Calculated properties

Q: What does r2SCAN+rVV10 give for Cu1 Ga1 S1 Te1 [No. 24]?
A: The cell volume (16 atoms) is 358.7 Å³.

Q: What does r²SCAN give for In1 Li1 Mo3 O8 [No. 156]?
A: The unit cell volume is 143.1 Å³ and the number of formula units Z is 1.

Q: What does GGA-PBE give for B2 C1 Ti2 [No. 166]?
A: The volume of the conventional unit cell (hexagonal axes) is 138.3 Å³ and the number of atoms in the cell is 15.

Task: estimate the GFN1-xTB (tight binding) result for Ge9 Si1 [No. 160].
Answer: conventional cell volume (hexagonal axes) 724.0 Å³, number of formula units Z 3 and volume per atom 24.13 Å³